Computed values

r2SCAN run on Cs₂CaI₄ (space group I4/mmm) finished: volume of the unit cell (Z = 2) = 725.1 Å³
r2SCAN run on Cs₂Pt₃S₄ (space group Fmmm) finished: volume of the unit cell (36 atoms) = 987.1 Å³
PET-OMat-S (machine-learned potential) run on GeSi₇ (space group P4̄m2) finished: volume of the unit cell (8 atoms) = 166.2 Å³, volume per atom = 20.77 Å³
MS2 run on cubic MoC (space group Fm3̄m) finished: volume of the unit cell (8 atoms) = 82.00 Å³, volume per atom = 10.25 Å³
PET-OMat-S (machine-learned potential) run on Sn7C (space group P-4m2) finished: volume of the unit cell (8 atoms) = 246.3 Å³
PBEsol run on BaGa2H2 (space group P-3m1) finished: volume of the unit cell (Z = 1) = 84.19 Å³, volume per atom = 16.84 Å³
rVV10 run on La₂HFCl₄ (space group C2/m) finished: volume of the unit cell = 749.9 Å³, number of atoms in the cell = 32
r2SCAN+rVV10 run on MgPt(CN)6 (space group Fm-3m) finished: volume of the unit cell (Z = 4) = 1193 Å³, volume per atom = 21.30 Å³
r2SCANh+SOC run on RbAgSb₂S₄ (space group C2) finished: volume of the unit cell = 490.8 Å³, number of formula units Z = 2
PBEsol run on Co₄Ni₄CuRu₅ (space group Pm) finished: volume of the unit cell (14 atoms) = 163.9 Å³
r2SCAN run on CaHf2ZrN4 (space group P63/mmc) finished: volume of the unit cell = 197.9 Å³, number of formula units Z = 2, volume per atom = 12.37 Å³
HSE06+D3 run on Ti2GeC MAX phase (space group P63/mmc) finished: volume of the unit cell (8 atoms) = 100.2 Å³
PET-OMAD-S+D3(BJ) (machine-learned potential) run on SnGe3O8 (space group C2/m) finished: volume of the unit cell = 238.5 Å³, number of formula units Z = 2, volume per atom = 9.939 Å³
r2SCAN run on Mn4Al3 (space group C2/m) finished: volume of the unit cell (Z = 2) = 202.0 Å³
PBE run on rutile TiO2 (space group P42/mnm) finished: volume of the unit cell (6 atoms) = 63.95 Å³, volume per atom = 10.66 Å³
PBEsol run on ZrCu₅ (space group P6/mmm) finished: volume of the unit cell = 80.43 Å³, number of formula units Z = 1